Calculated properties

Compound; Space group; Method; Result; experimental value
Mn3Al10; P63/mmc, No. 194; r²SCAN; "Cp(300 K) 296 J/(mol K); specific heat capacity at 300 K 0.681 J/g·K; electronic contribution to the heat capacity 3 J/(mol K)"; -
SrTiN2; P4/nmm, No. 129; r²SCAN; "lattice vibrational entropy at 50 K 5.2 J/(mol K); lattice vibrational entropy at 100 K 20.8 J/(mol K); lattice vibrational entropy at 200 K 53.6 J/(mol K); lattice vibrational entropy at 298 K 81.6 J/(mol K); lattice vibrational entropy at 600 K 141.6 J/(mol K); lattice vibrational entropy at 1000 K 190.4 J/(mol K)"; -
Pt2InGa3; Pmc21, No. 26; r²SCAN; "formation energy relative to the convex hull 103 meV atom⁻¹; E_coh 4.23 eV per atom; DOS at EF 0.33 per eV per atom; bare Sommerfeld coefficient 4.68 mJ/(mol K²); density 11.63 g/cm³; formation energy E_f calculated with spin–orbit coupling (SOC) -0.504 eV per atom"; -
In4PAs2Sb; P-4m2, No. 115; GGA-PBEsol; "lowest optical-branch frequency at the BZ center (negative for an imaginary mode) 34.99 1/cm; mean coefficient of linear thermal expansion at T = 300 K 5.135 10⁻⁶/K; Grüneisen γ(300 K) 0.614; Cp (300 K) 189.76 J/(mol K); S(298.15 K) 311.36 J/(mol K)"; -
MgAg2Ga; P63/mmc, No. 194; r²SCAN; "formation energy relative to the convex hull 9 meV atom⁻¹; E_coh 2.69 eV per atom; DOS at EF 0.25 per eV per atom; bare Sommerfeld coefficient 2.36 mJ/(mol K²); density 7.03 g/cm³"; -
Rh4Ni5; I4/mmm, No. 139; PBEsol+DMFT; electronic specific-heat coefficient γ 74.826 mJ/(mol K²); -
epsilon-Mg2(PO4)(OH); -; r²SCAN; "CV at 50 K 12.6 J/(mol K); CV at 100 K 46.8 J/(mol K); CV at 200 K 105.3 J/(mol K); CV at 298 K 141.3 J/(mol K); CV at 600 K 188.1 J/(mol K); CV at 1000 K 205.2 J/(mol K)"; -
Mn2Si; Immm, No. 71; r²SCAN; "formation energy relative to the convex hull 128 meV atom⁻¹; E_coh 3.93 eV per atom; DOS at EF 0.49 per eV per atom; bare Sommerfeld coefficient 3.45 mJ/(mol K²); density 6.02 g/cm³"; Mn2Si (phase not stated): density = 6.2 g/cm³ (288 K)
Zr2Pd3Au3; R32; r²SCAN; "formation energy relative to the convex hull 38 meV atom⁻¹; E_coh 4.92 eV per atom; DOS at EF 0.36 per eV per atom; bare Sommerfeld coefficient 6.80 mJ/(mol K²); density 12.99 g/cm³; formation energy E_f calculated with spin–orbit coupling (SOC) -0.684 eV per atom"; -
V3S4; P63/m, No. 176; PBEsol+DMFT; electronic specific-heat coefficient γ 19.572 mJ/(mol K²); -
YGaAl2N4; Cm, No. 8; GGA-PBEsol; "lowest optical-branch frequency at the BZ center (negative for an imaginary mode) 121.6 1/cm; mean high-frequency relative permittivity 5.882; mean coefficient of linear thermal expansion at T = 300 K 3.346 10⁻⁶/K; Grüneisen γ(300 K) 0.682; Cp (300 K) 141.76 J/(mol K); S(298.15 K) 127.36 J/(mol K)"; -
PrCd; Pm-3m; r²SCAN; "CV at 50 K 32.6 J/(mol K); CV at 100 K 44.4 J/(mol K); CV at 200 K 48.4 J/(mol K); CV at 298 K 49.2 J/(mol K); CV at 600 K 49.8 J/(mol K); CV at 1000 K 49.8 J/(mol K)"; -